Calculated properties

1. CCe3Sn in No. 221: r2SCAN+rVV10 net magnetic moment 2.63 μB per formula unit
2. full-Heusler Cu2InMn: B3LYP total spin moment 4.21 μB per formula unit
3. FS4Ti3 in No. 1: r2SCAN+rVV10 (remark: the magnetic order is undecided) net moment 0.41 μB per formula unit
4. In2N2NbTi3 in No. 156: r²SCAN (remark: the magnetic order is undecided) total spin moment per formula unit 0.14 μB
5. Co5Ti3 in No. 65: LDA net moment 0.00 μB per formula unit
6. ZrIr2Zn in C2/m: r²SCAN magnetic moment 0.00 μB per formula unit
7. BRh3Sc in No. 221: r2SCAN+rVV10 magnetic moment 0.00 μB per formula unit
8. PdCrO2 in C2/m: PBEsol magnetic moment 0.00 μB/formula unit
9. BCCuF4O in No. 160: r²SCAN net moment per formula unit 0.00 μB
10. As6Be6Mn2Sn in No. 162: r²SCAN total spin moment 0.00 μB/formula unit
11. Gd2O2S3Ti in No. 55: PBE+U net moment 0.00 μB/formula unit
12. La3Mg6O28Sb7 in No. 2: r²SCAN magnetic moment 0.00 μB per formula unit
13. CaN2SnZn in No. 11: r²SCAN total spin moment 0.00 μB per formula unit
14. CsHgSe3Tb in No. 63: r2SCAN+rVV10 (remark: 4f moments left out) magnetic moment 0.00 μB per formula unit
15. Cs2NaGaAs2 in Ibam: r2SCAN+rVV10 net magnetic moment 0.00 μB/formula unit
16. LaMnN2 in Pmmn: r²SCAN total magnetic moment per formula unit 0.00 μB
17. Ba2CaCrO6 in Ima2: r2SCAN+U net magnetic moment 0.00 μB per formula unit
18. CaZnPF in P4/nmm: HSE06 magnetic moment per formula unit 0.00 μB
19. Nb3Ti in No. 71: r²SCAN magnetic moment 0.00 μB per formula unit
20. BBeNO in No. 156: PBE total magnetic moment 0.00 μB/formula unit
21. Ce2ThO6 in Immm: r²SCAN total spin moment per formula unit 0.00 μB
22. CoCsF4 in No. 63: r2SCAN+U net magnetic moment 0.00 μB/formula unit
23. Al4Cl2O5 in No. 71: HSE06+D3 net magnetic moment 0.00 μB per formula unit
24. CrCoCuSn in P4/nmm: MS1 (remark: another spin order may be lower) net magnetic moment 4.32 μB per formula unit
25. Re4Se5Te3 in No. 156: PBE+D3(BJ) magnetic moment 0.42 μB per formula unit
26. Ag2BaF8Ru in No. 10: r²SCAN total spin moment 0.00 μB per formula unit
27. F2LiO2Os in No. 109: r²SCAN net magnetic moment per formula unit 0.00 μB
28. Ca8La in No. 139: r²SCAN net moment 0.00 μB/formula unit
29. AgAuCs2I4 in No. 8: r2SCAN+rVV10 magnetic moment per formula unit 0.00 μB
30. IrNi3Si5V3 in No. 160: PBEsol (remark: another spin order may be lower) net magnetic moment 0.96 μB/formula unit
31. Co2La3Sn7 in No. 65: r²SCAN magnetic moment per formula unit 1.40 μB
32. Ge3NiP4 in No. 121: r²SCAN net magnetic moment per formula unit 0.00 μB